Computed values

At the DFT-r2SCAN level, B2 HfRu shows a states at the Fermi level per eV per atom of its element (Hf 5d) of 0.17 and a states at the Fermi level per eV per atom of its element (Ru 4d) of 0.090.
At the DFT-r2SCAN level, tetragonal ErB₂C₂ in P4/mbm, tetragonal shows a states at the Fermi level per eV per atom of its element (Er 5d) of 0.47, a states at the Fermi level per eV per atom of its element (B 2p) of 0.092 and a states at the Fermi level per eV per atom of its element (C 2p) of 0.063.
According to DFT-r2SCAN, La7Ru4C9 in C2/m has a states at the Fermi level per eV per atom of its element (La 5d) of 0.49, a states at the Fermi level per eV per atom of its element (La 4f) of 0.074, a states at the Fermi level per eV per atom of its element (Ru 4d) of 0.51 and a states at the Fermi level per eV per atom of its element (C 2p) of 0.16.
According to DFT-r2SCAN, orthorhombic AgAu₂ in Pnma, orthorhombic has a states at the Fermi level per eV per atom of its element (Ag 4d) of 0.046 and a states at the Fermi level per eV per atom of its element (Au 5d) of 0.076.
According to DFT-r2SCAN, CoRh2Se4 in C2/m has a states at the Fermi level per eV per atom of its element (Co 3d) of 0.047, a states at the Fermi level per eV per atom of its element (Rh 4d) of 0.016 and a states at the Fermi level per eV per atom of its element (Se 4p) of 0.013.
At the DFT-r2SCAN level, tetragonal Y₃Pd₇Ge₂ in I4/mmm, tetragonal shows a states at the Fermi level per eV per atom of its element (Y 4d) of 0.67, a states at the Fermi level per eV per atom of its element (Pd 4d) of 0.26, a states at the Fermi level per eV per atom of its element (Ge 4s) of 0.028 and a states at the Fermi level per eV per atom of its element (Ge 4p) of 0.61.
At the DFT-r2SCAN level, hexagonal CaTaGe₃ in P6₃/mmc, hexagonal shows a states at the Fermi level per eV per atom of its element (Ca 3d) of 0.089, a states at the Fermi level per eV per atom of its element (Ta 5d) of 0.51, a states at the Fermi level per eV per atom of its element (Ge 4s) of 0.023 and a states at the Fermi level per eV per atom of its element (Ge 4p) of 0.14.
According to DFT-r2SCAN, cubic Fe₂PtAl in F4̄3m, cubic has a states at the Fermi level per eV per atom of its element (Fe 3d) of 0.56, a states at the Fermi level per eV per atom of its element (Pt 5d) of 0.26 and a states at the Fermi level per eV per atom of its element (Al 3p) of 0.21.